| Crystal | Symmetry | Method | Remark | Magnetic moment [μB/formula unit] |
|---|---|---|---|---|
| tetragonal Sm2ScAu3Sb4 (samarium scandium gold antimonide) | I-42d, tetragonal | r2SCAN | 4f moments left out | 0.00 |
| hexagonal Nd3Ni13B2 (neodymium nickel boride) | P6/mmm, hexagonal | revTPSS | 4f moments left out | 1.52 |
| tetragonal BaLaNbO5 (barium lanthanum niobium oxide) | P4/nmm, tetragonal | r²SCAN+rVV10 | - | 0.00 |
| tetragonal Nb-Mn-Ru compound NbMnRu2 | P4/mmm, tetragonal | PBEsol | other calculations of this phase find no net moment | 3.74 |
| TiSn | P63mc | PBEsol | another spin order may be lower | 0.81 |
| trigonal GaAuSiF6 | P3, trigonal | r2SCAN | - | 0.00 |
| SiTe2 | P-3m1 | vdW-DF-cx | - | 0.00 |
| orthorhombic Zr3Mn4Si4 (zirconium manganese silicide) | Immm, orthorhombic | r2SCAN | - | 0.00 |